## Y-Cu-Ag-Al compound Y₃CuAg₂Al₃ (#189)
DFT (r2SCAN) results
cell volume (9 atoms): 184.6 Å³

## PSBr (#14)
r2SCAN+D4 results
unit cell volume (12 atoms): 322.0 Å³
volume per atom: 26.83 Å³